Computed values

According to r²SCAN, Nb2CS2 (space group R-3m) has a density of 5.28 g/cm³, a cohesive energy of 6.28 eV/atom and a states at Fermi level of 0.162 per eV per atom.
According to r2SCAN+U, Na5Li3Fe2O10 (space group P-1, no. 2) has a density of 3.34 g/cm³.